DFT results

MoTi5CN5 (space group P3m1)
functional: SevenNet-0 (machine-learned potential)
cell volume: 117.6 Å³
number of formula units Z: 1
volume per atom: 9.799 Å³

Sc2MgO (space group R3m)
functional: r2SCAN
unit cell volume (hexagonal axes): 208.6 Å³
number of formula units Z: 3
volume per atom: 17.38 Å³

Sc2LiGeSi (space group Cmmm)
functional: PBE
unit cell volume: 369.0 Å³
number of formula units Z: 4

ZrHfBiO6 (space group Cmm2)
functional: r2SCAN
cell volume: 487.1 Å³
number of atoms in the cell: 36